Calculated properties

Calculations on BaRhN (space group P42/mmc) with hybrid DFT (HSE06) yield a theoretical band gap of 0.0 eV. With hybrid DFT (HSE06), we obtain for alpha-BaZrP2O8 (space group C2/m) a theoretical band gap of 6.2 eV. With hybrid DFT (HSE06), we obtain for C2H12Cl2N8O10Sr (space group P-1) a theoretical band gap of 6.4 eV. Calculations on LuTi2Al4 (space group I4/mmm) with DFT-PBEsol yield a theoretical band gap of 0.0 eV. With hybrid DFT (HSE06), we obtain for MoLi6N4 (space group No. 137) a theoretical band gap of 3.8 eV. With BEEF-vdW, we obtain for indium(I) iodide (space group No. 63) a theoretical band gap of 1.7 eV. With evGW0@r2SCAN, we obtain for InAuZr (space group No. 216) (in the TiAuIn lattice) a theoretical band gap of 0.7 eV. In the lab, PtS (P42/mmc) shows an optical gap of 0.8 eV (300 K, direct). With M08-HX, we obtain for PtS (space group P42/mmc) a theoretical band gap of 4.2 eV.